| Crystal | Symmetry | Case | Functional | Remark | Calculated gap between the highest occupied and lowest unoccupied levels [eV] |
|---|---|---|---|---|---|
| Ag3AsSe4 | Pmn21 | - | HISS | - | 1.286 |
| Ba2SiSe5 | Cm | neutral Se-on-Si antisite defect (Se_Si), calculated in a cell of 32 atoms | DFT (LDA) | doubtful: the cell, or its vacuum, may be too small for this result | 0.000 |
| Ag2HgSiSe2Te2 | C2 | Cu substituting for Hg, 1 in 4 | LDA+U | - | 0.000 |
| tetradymite-type Sb2SeTe2 | R-3m | - | DFT (LDA) | - | 0.038 |